HfAu in P4/nmm was studied in PBEsol with spin–orbit coupling, where its λ$_{e}$-ph equals 0.26, its proportion of the total e-ph coupling strength λ carried by the three lowest-lying branches equals 39 %, its superconducting critical temperature T$_{c}$ equals 0.00 K, its T$_{c}$ (anisotropic) equals 0.00 K, its phonon-enhanced Sommerfeld coefficient equals 3.2 mJ/(K² mol of formula units) and its N(E$_{F}$) for both spins equals 0.53 per eV per atom.

SrRu2P2 in I4/mmm was studied in r2SCAN meta-GGA, where its λ$_{e}$-ph equals 0.29, its proportion of the total e-ph coupling strength λ carried by the three lowest-lying branches equals 44 %, its superconducting critical temperature T$_{c}$ equals 0.00 K, its T$_{c}$ (anisotropic) equals 0.00 K, its phonon-enhanced Sommerfeld coefficient equals 4.7 mJ/(K² mol of formula units) and its N(E$_{F}$) for both spins equals 0.31 per eV per atom.

Sc$_{2}$Ga$_{2}$Te in R-3m was studied in PBEsol with spin–orbit coupling, where its λ$_{e}$-ph equals 0.14, its proportion of the total e-ph coupling strength λ carried by the three lowest-lying branches equals 24 %, its superconducting critical temperature T$_{c}$ equals 0.00 K, its T$_{c}$ (anisotropic) equals 0.00 K, its phonon-enhanced Sommerfeld coefficient equals 2.6 mJ/(K² mol of formula units) and its N(E$_{F}$) for both spins equals 0.20 per eV per atom.

Within r2SCAN meta-GGA, LaRhAl4Si2 in P4/mmm is found to have a λ$_{e}$-ph of 0.45, a proportion of the total e-ph coupling strength λ carried by the three lowest-lying branches of 32 %, a superconducting critical temperature T$_{c}$ of 0.75 K, a T$_{c}$ (anisotropic) of 0.92 K, a McMillan superconducting critical temperature of 0.93 K and a Tc (Allen-Dynes) of 0.94 K.